## Sn$_{3}$SbAs in R$\bar{3}$m
r2SCAN+rVV10 results
conventional cell volume (hexagonal axes, 60 atoms): 1748 Å³
volume per atom: 29.14 Å³

## HfPtS3Te in P3m1
r2SCAN+rVV10 results
conventional cell volume (6 atoms): 137.5 Å³
volume per atom: 22.91 Å³

## potassium peroxide in P6$_{3}$/mmc
DFT-LDA results
conventional cell volume (8 atoms): 130.0 Å³

## FeCoGa$_{2}$ in C2/m
SOGGA11 results
volume of the conventional unit cell (Z = 2): 100.7 Å³

## CsCl-type lead selenide
r2SCAN+rVV10 results
cell volume V: 52.28 Å³
number of atoms in the cell: 2

## Sc$_{3}$AlC in P6$_{3}$/mmc
r2SCAN meta-GGA results
cell volume V (10 atoms): 187.0 Å³
volume per atom: 18.70 Å³

## Y$_{2}$RuNi in P4/mmm
r2SCAN meta-GGA results
conventional cell volume: 77.43 Å³
number of atoms in the cell: 4

## IrPt3Sn8 in Pm-3m
HSE06 hybrid DFT results
unit cell volume (12 atoms): 264.5 Å³

## Li$_{2}$BaSrSb$_{2}$ in P$\bar{3}$m1
r2SCANh results
unit cell volume: 180.0 Å³
number of atoms in the cell: 6
volume per atom: 30.00 Å³

## Na$_{4}$Li(CN)(CN$_{2}$)$_{2}$ in I4mm
r2SCAN meta-GGA results
cell volume (26 atoms): 322.7 Å³
volume per atom: 12.41 Å³

## Lu4FeCo3C4 in P42/mmc
r2SCAN meta-GGA results
cell volume V: 344.6 Å³
number of formula units Z: 2

## D022 VAl3 in I4/mmm
AM05 results
unit-cell volume: 115.2 Å³
number of formula units Z: 2
volume per atom: 14.40 Å³